* Gd3PS3 (Pm-3m): r2SCAN meta-GGA unit cell volume (Z = 1) 176.5 Å³
* Ac2S3 (R-3c): r2SCAN meta-GGA unit cell volume (hexagonal axes) 985.8 Å³, number of atoms in the cell 30
* AgIn2AsS2 (#119): r2SCAN meta-GGA unit cell volume 310.8 Å³, number of formula units Z 2
* SrCaAuSb (#216): DFT-LDA unit cell volume (16 atoms) 420.1 Å³, volume per atom 26.26 Å³
* RuCu4Ni4 (#139): DFT (PBEsol) unit cell volume 201.7 Å³, number of formula units Z 2, volume per atom 11.21 Å³
* Ga2AlBAs4 (Pm): DFT-LDA unit cell volume 160.3 Å³, number of formula units Z 1, volume per atom 20.04 Å³
* InGa2Al2P5 (#160): DFT (PBEsol) unit cell volume (hexagonal axes) 637.7 Å³, number of atoms in the cell 30, volume per atom 21.26 Å³
* Ho8CoIn3 (#186): DFT (PBE) unit cell volume 643.4 Å³, number of atoms in the cell 24
* β-Li3TaO4 (#15): r2SCAN+rVV10 unit cell volume 588.2 Å³, number of atoms in the cell 64
* Hf2Ni9Sb (#123): r2SCAN meta-GGA unit cell volume 151.1 Å³, number of formula units Z 1
* Y2ScOsC4 (Immm): r2SCAN meta-GGA unit cell volume (Z = 2) 210.7 Å³, volume per atom 13.17 Å³
* In3GaS4 (#156): rev-vdW-DF2 unit cell volume 202.7 Å³, number of formula units Z 1, volume per atom 25.33 Å³
* K2Na2PdPtAs4 (C2/m): DFT (PBEsol) unit cell volume 479.1 Å³, number of atoms in the cell 20, volume per atom 23.96 Å³
* AlB2-type TiB2 (#191): B3LYP unit cell volume 25.71 Å³, number of formula units Z 1
* BaCo2O4 (C2): r2SCAN+U unit cell volume (28 atoms) 442.7 Å³, volume per atom 15.81 Å³
* Mg2Sn9O13 (#12): r2SCAN meta-GGA unit cell volume (48 atoms) 726.7 Å³, volume per atom 15.14 Å³
* Sn4Ge3 (#12): DFT (PBEsol) unit cell volume (Z = 2) 336.3 Å³
* MgCu2-type CaAl2: vdW-DF-C09 unit cell volume 503.3 Å³, number of formula units Z 8
* C6N4 (P21/c): HSE06+D3 unit cell volume 316.8 Å³, number of formula units Z 2
* PtCu2Al2 (R3m): EAM (force field) (remark: doubtful: it relaxed to a cell whose proportions differ from the given one's by over 8%) unit cell volume (hexagonal axes, 15 atoms) 212.1 Å³
* KTeO2F (#8): r2SCAN meta-GGA unit cell volume 191.2 Å³, number of formula units Z 2, volume per atom 19.12 Å³
* BePb2Sn3Te6 (#12): r2SCAN meta-GGA unit cell volume 769.5 Å³, number of atoms in the cell 24
* κ-Fe3AlC: AM05 (remark: doubtful) unit cell volume (Z = 1) 50.09 Å³, volume per atom 10.02 Å³
* BaTeO3 (#11): DFT (PBE) unit cell volume 194.4 Å³, number of formula units Z 2
* La3Mg4Y (#123): HSE06 hybrid DFT unit cell volume (Z = 1) 245.0 Å³
* LiAg7O4 (#166): MACE-MPA-0 (machine-learned potential) unit cell volume (hexagonal axes) 649.0 Å³, number of atoms in the cell 36
* CaLaIr2Ga (Imm2): r2SCAN meta-GGA unit cell volume (Z = 2) 212.9 Å³, volume per atom 21.29 Å³
* ordered Ge0.875Sn0.125 (#8): DFT (PBEsol) unit cell volume 388.0 Å³, number of atoms in the cell 16
* LaMg2Pd (#63): DFT (PBE) unit cell volume (Z = 4) 383.8 Å³, volume per atom 23.99 Å³
* Ti2TaNb3 (P-1): r2SCAN meta-GGA unit cell volume 212.3 Å³, number of formula units Z 2
* LiCdCl3 (#221): MACE-MPA-0 (machine-learned potential) unit cell volume 141.7 Å³, number of formula units Z 1, volume per atom 28.35 Å³
* Sc4TaN5 (#71): DFT (PBEsol) unit cell volume 217.8 Å³, number of atoms in the cell 20